Computed values

SOGGA11 predicts that MnIrCoSn (space group F-43m) has a unit cell volume (16 atoms) of 243.4 Å³.
GGA-PBEsol predicts that Rh₂CuSi (space group P4/mmm) has a volume of the conventional unit cell of 49.92 Å³ and a number of atoms in the cell of 4.
BLYP gives MgZrZn (space group P4/nmm) a unit cell volume of 123.5 Å³ and a number of formula units Z of 2.
r²SCAN predicts that Hf₄Ti₂SbAs₂ (space group I-4m2) has a cell volume (Z = 4) of 676.1 Å³.